DFT-r2SCAN run on monoclinic TiMoAl₄ in P2/c finished: cell volume V (Z = 2) = 186.2 Å³, volume per atom = 15.52 Å³
DFT-r2SCAN run on tetragonal ZrNbGa in P4/nmm finished: cell volume V (6 atoms) = 113.5 Å³
DFT-HSE06 run on tetragonal AgCuFe₂Se₄ in I4̄ finished: cell volume V = 370.4 Å³, number of atoms in the cell = 16, volume per atom = 23.15 Å³
r2SCAN+D4 run on As5N2S8Cl5 in P1 finished: cell volume V (20 atoms) = 515.6 Å³
r2SCAN+rVV10 run on (NO2)8Tc(AsF6)7F6 in P1 finished: cell volume V (80 atoms) = 961.6 Å³, volume per atom = 12.02 Å³
rev-vdW-DF2 run on BiAs2SbSe2Te4 in Pm finished: cell volume V = 580.5 Å³, number of formula units Z = 2
CHGNet 0.3.0 (machine-learned potential) run on monoclinic Na₃ErCl₆ in P2₁/c finished: cell volume V (Z = 2) = 516.8 Å³
PET-MAD-S 1.6 (machine-learned potential) run on Nb5GaSn2 in C2/c finished: cell volume V (Z = 4) = 589.1 Å³, volume per atom = 18.41 Å³
DFT-r2SCAN run on Cu2As in P4/nmm finished: cell volume V (6 atoms) = 83.88 Å³
MACE-MPA-0 (machine-learned potential) run on tetragonal NaLaBiI in P4/mmm finished: cell volume V (Z = 1) = 143.9 Å³
DFT-PBEsol run on trigonal In₃AlAsSb₃ in P3m1 finished: cell volume V = 252.5 Å³, number of atoms in the cell = 8, volume per atom = 31.57 Å³
r2SCAN+SOC run on cubic Cu₃GeN in Pm3̄m finished: cell volume V (5 atoms) = 61.98 Å³
DFT-HSE06 run on tetragonal Mg₂Y in I4/mmm finished: cell volume V (Z = 2) = 157.0 Å³
Stillinger-Weber (force field) run on Hg4ZnS5 in R3m finished: cell volume V (hexagonal axes) = 718.5 Å³, number of atoms in the cell = 30
DFT-r2SCAN run on trigonal Li₂PbF₆ in P3̄1m finished: cell volume V (9 atoms) = 100.5 Å³, volume per atom = 11.16 Å³
PBE+D3 run on Zn3Cd4SeTe6 in Cm finished: cell volume V = 881.1 Å³, number of formula units Z = 2, volume per atom = 31.47 Å³
r2SCAN+U run on trigonal CuSbTeO₆ in P3̄1c finished: cell volume V = 222.3 Å³, number of atoms in the cell = 18
DFT (LDA) run on hexagonal Al₂SeS in P6̄m2 finished: cell volume V = 181.2 Å³, number of atoms in the cell = 8
rVV10 run on orthorhombic MnPt₂Al in Cmmm (remark: not the ground state) finished: cell volume V (Z = 2) = 120.4 Å³
DFT-r2SCAN run on tetragonal CaCu₆Si₂ in P4/mmm finished: cell volume V = 126.5 Å³, number of atoms in the cell = 9
DFT-r2SCAN run on tetragonal Cs₂Rb₄O in I4₁/acd finished: cell volume V (56 atoms) = 3854 Å³
DFT-r2SCAN run on orthorhombic LaMgZn₅ in Pnma finished: cell volume V = 508.2 Å³, number of formula units Z = 4, volume per atom = 18.15 Å³
DFT-r2SCAN run on Pt5Au3 in R-3m finished: cell volume V (hexagonal axes) = 385.5 Å³, number of atoms in the cell = 24
PET-OMat-S (machine-learned potential) run on monoclinic PbZrO₃ in P2₁/m finished: cell volume V (10 atoms) = 144.1 Å³, volume per atom = 14.41 Å³
HISS run on BaSrHgSb2 in Cmc21 finished: cell volume V = 705.8 Å³, number of formula units Z = 4
DFT-r2SCAN run on Ti4SiN3 in R-3m finished: cell volume V (hexagonal axes, Z = 6) = 521.3 Å³, volume per atom = 10.86 Å³
DFT (LDA) run on InTeI in P-1 finished: cell volume V (Z = 2) = 220.2 Å³, volume per atom = 36.71 Å³
DFT-HSE06 run on trigonal IrC₆N₆H₃ in P3̄1m finished: cell volume V = 222.4 Å³, number of atoms in the cell = 16, volume per atom = 13.90 Å³
DFT-PBE run on tetragonal ZrMn₄Al₈ in I4/mmm finished: cell volume V = 370.4 Å³, number of atoms in the cell = 26
DFT-r2SCAN run on tetragonal CaCdZn₂F₈ in I4̄ finished: cell volume V (Z = 2) = 300.2 Å³
DFT-HSE06 run on orthorhombic Cd₃V₂O₈ in Cmce finished: cell volume V = 697.3 Å³, number of atoms in the cell = 52
DFT-r2SCAN run on orthorhombic Ca₃La₃Sb₄ in Cmmm finished: cell volume V = 1296 Å³, number of formula units Z = 4